First-principles data

Calculations on K2Ca3Si3O10 (P-1) with r2SCAN yield a r2SCAN band gap without spin-orbit coupling of 4.83 eV. Calculations on HfZrN (P3m1) with r2SCAN yield an absorptive part of the interband relative permittivity at 3 eV of 11 and an absorptive part of the interband relative permittivity at 5 eV of 7.3. With r²SCAN+D3(BJ), we obtain for TlGaSSe (R3m) a hole eff. mass (directional harmonic avg.) of 0.248 m_e. With r²SCAN+rVV10 with HSE06 band edges, we obtain for an antimony antisite on the aluminum site (SbAl) in InAl$_{2}$Sb$_{3}$ (Cc) (site 4a at 0.0 0.42 1.0, in the growth that favours it most) a formation energy with the Fermi level at midgap of 1.69 eV. With r2SCAN, we obtain for Ca$_{3}$Ni$_{6}$SiB$_{2}$ (R$\bar{3}$m) a Ni–B nearest-neighbor distance of 1.99 Å, a Ni–Si nearest-neighbor distance of 2.54 Å and a Ca–Ni nearest-neighbor distance of 2.93 Å. With r²SCAN+rVV10 with HSE06 band edges, we obtain for Fdd2 Au2O3(100) on P63/mmc WSe2(0001) a VBM of the film relative to the substrate of -1.47 eV and a CBM of the film relative to the substrate of -0.38 eV. Calculations on GaAlO2 (R-3m) (at 300 K) with r2SCAN (remark: These force constants put the top of the spectrum at 736 cm⁻¹, where frozen waves give 822, so the fit is doubtful) yield a lattice thermal conductivity (k$_{L}$) of 38 W m-1 K-1, a κ$_{lat}$ without phonon-isotope scattering of 38 W m-1 K-1, a κ$_{ph}$ with boundary scattering for 100 nm grains of 23 W m-1 K-1, a lattice thermal diffusivity of 13 mm²/s, a C$_{V}$/V of 2.88 MJ/(m³ K) and a specific-heat-weighted anharmonic phonon linewidth in percent of frequency of 1.1. With r2SCAN, we obtain for TaNb5Mo4 (P4/mmm) a Nb–Mo nearest-neighbor distance of 2.77 Å and a Ta–Nb nearest-neighbor distance of 2.86 Å. With r2SCAN, we obtain for Ti$_{4}$Rh$_{7}$Ge$_{6}$ (Im$\bar{3}$m) an optical reflectivity R at 450 nm of 53 %, an optical reflectivity R at 550 nm of 53 %, an optical reflectivity R at 633 nm of 52 % and an optical reflectivity R at 650 nm of 52 %. Calculations on a tellurium antisite on the bismuth site (TeBi) in BiSb$_{7}$Te$_{12}$ (C2/m) with r²SCAN+rVV10 with HSE06 band edges (remark: further charges may be stable) yield a ZPL energy for hole capture by the -1 charge state of 0.27 eV, a relaxation energy for hole capture in charge state -1 of 0.12 eV, a mean phonon energy of the q → q + 1 hole-capture transition with q = -1 of 12 meV, a lower-bound Huang-Rhys factor for capture of a hole by the defect with charge -1 of 9.7 and a classical barrier for nonradiative hole capture in charge state -1 of 0.05 eV. With r²SCAN+U, we obtain for MgMn$_{5}$Ti(PO$_{4}$)$_{6}$ (P1) an EFG V$_{zz}$ (Mg) of 1.38 ×10²¹ V/m², a Mg quadrupolar asymmetry parameter η$_{Q}$ of 0.96, an absolute value of eQV_zz/h at the magnesium nucleus of 6.65 MHz, a maximum magnesium nuclear quadrupole resonance (NQR) frequency of 1.77 MHz, an EFG V$_{zz}$ (Ti) of -2.22 ×10²¹ V/m² and a Ti quadrupolar asymmetry parameter η$_{Q}$ of 0.76. With GW (G0W0 from r²SCAN), we obtain for barium manganese fluoride (Cmc2$_{1}$) a calculated minimum direct energy gap of 6.44 eV, a calculated energy gap including spin-orbit interaction of 6.42 eV, a QP weight at the VBM of 0.77 and a Z factor at the conduction band edge of 0.87. Calculations on LiPu3Cl8 (R-3m) with r²SCAN+rVV10 yield a V/N of 25.5 A^3/atom. Calculations on a neutral Ga vacancy (5-fold site) in Sr3Pt4Ga7 (P-1) (28-atom cell) with r²SCAN+SOC yield a D(E) averaged from about 0.4 eV below to about 0.4 eV above E$_{F}$ of 0.403 states/eV per atom. With r²SCAN shifted to the HSE06 gap, we obtain for RbNb$_{2}$PS$_{10}$ (Pc) a RI (589 nm, ⊥ bc plane) of 2.36, an index of refraction for b-polarized light (589 nm) of 2.47 and a refractive index along the c axis at 589 nm of 2.72. Calculations on AgMg$_{2}$AlSe$_{4}$ (Pmn2$_{1}$) with r2SCAN yield a crystal density of 4.07 g/cm^3, an energy above the convex hull of competing phases of -1 meV per atom and a cohesive energy of 3.61 eV atom⁻¹. Calculations on MgFeF$_{5}$ (P2$_{1}$/c) with r²SCAN+U yield a single-crystal elastic constant C46 of 7.1 GPa. Calculations on Ba$_{2}$PAt (R$\bar{3}$m) with HSE06 yield a calculated minimum direct energy gap of 1.97 eV, a calculated energy gap including spin-orbit interaction of 1.91 eV and a calculated direct band gap with SOC of 1.91 eV. Calculations on ordered Na$_{3}$Sb$_{0.5}$P$_{0.5}$ (P$\bar{6}$m2) with r²SCAN+SOC yield an energy separation of the spin-split valence bands of 0.00 meV and a conduction-band spin splitting of 0.00 meV. With r2SCAN, we obtain for Mg3ZnO4 (Cmmm) a per-atom electron population of the occupied Zn(3d) states of 9.9, a VBM-referenced center of mass of the occupied Zn 3d partial DOS of -4.24 eV, a per-atom electron population of the occupied O(2p) states of 5.5 and a VBM-referenced center of mass of the occupied O 2p partial DOS of -2.22 eV. Calculations on p-type transport in cubic sodium thioantimonate with r²SCAN+SOC yield a thermoelectric power (TEP) at 600 K with doping of 1e+18 per cubic centimetre of 722 μV/K, a thermoelectric power (TEP) at 600 K with doping of 1e+19 per cubic centimetre of 524 μV/K, a thermoelectric power (TEP) at 600 K with doping of 1e+20 per cubic centimetre of 328 μV/K and a thermoelectric power (TEP) at 600 K with doping of 1e+21 per cubic centimetre of 149 μV/K. Calculations on TiWCo$_{6}$ (Cmmm) with r2SCAN yield a Ti-projected spin moment magnitude from a calculation with spin-orbit coupling of 0.50 μ_B, a W-projected spin moment magnitude from a calculation with spin-orbit coupling of 0.30 μ_B and a net spin magnetic moment including spin–orbit interaction of 3.74 μB per formula unit. Calculations on Zr$_{3}$IrPdAuZn$_{3}$ (P$\bar{6}$) with r2SCAN yield a Re ε$_{r}$ at 633 nm wavelength of 3.3 and an ε$_{2}$ at 633 nm of 25. With r²SCAN+rVV10, we obtain for Cs₂NaSbCl₆ double perovskite (Fm-3m) a crystal density of 3.41 g/cm^3, an energy above the convex hull of competing phases of -4 meV per atom and a cohesive energy of 3.19 eV atom⁻¹.